Simulation summary

We ran r2SCAN on Al₃RhHf₂ in R3̄m and found that its mass density is 8.992 g/cc, its average nearest-neighbor distance is 2.719 Å, its a is 5.252 Å, its lattice parameter c is 12.54 Å and its average Rh-site bond length (6 nearest neighbors) is 2.582 Å.
We ran r2SCAN on Pt₂CoFe in P4/mmm and found that its mean atomic volume is 13.6 Å^3/atom.
We ran HSE06 on Al₂LuLaO₆ in P4/mmm (P = 12 GPa) and found that its mean atomic volume is 9.8 Å^3/atom.
When Nb₂Ga₂Cu₃CaO₁₂ in Pn3̄ is calculated with r2SCAN+U, the maximum niobium nuclear quadrupole resonance (NQR) frequency is 2.21 MHz, the main component V_zz of the EFG tensor at O is -4.14 ×10²¹ V/m², the EFG asymmetry parameter η at the O site is 0.66, the magnitude of the O quadrupole coupling constant is 2.56 MHz and the maximum oxygen nuclear quadrupole resonance (NQR) frequency is 0.717 MHz.
We ran r2SCAN+rVV10 on Sc(0001) on LaPO4(010) (monazite structure) and found that its equilibrium interface separation d_eq is 1.54 Å.
When Mn₂La₂O₃Se₂ in I4/mmm is calculated with r2SCAN, the E_above_hull is 0.0 meV/atom, the cohesive energy of the solid is 5.64 eV/atom and the mass density is 6.09 g/cc.
We ran r2SCAN on Al₅ZnNi₄ in P4/mmm and found that its real part of the dielectric function at 633 nm is -11 and its absorptive part ε_2 of the complex permittivity for 633 nm light is 15.
When selenium substituting for iodine (Se_{I}) in ReI₃ in P2₁/m (2e site (0.46, 0.25, 0.56), in equilibrium with the decomposition products of the host) is calculated with r2SCAN+rVV10 with HSE06 band edges, the formation energy for E_F in the middle of the band gap is 1.78 eV.